1. Au3In2 (P-3m1), neutral In vacancy, In-rich: r2SCAN meta-GGA (remark: ends as Au on In's site beside a vacancy of Au) unrelaxed E<sub>form</sub> 1.60 eV
2. tetragonal SrZn<sub>2</sub>Ge<sub>2</sub> (I4/mmm, No. 139), neutral strontium vacancy, Sr-rich: r2SCAN meta-GGA unrelaxed E<sub>form</sub> 2.73 eV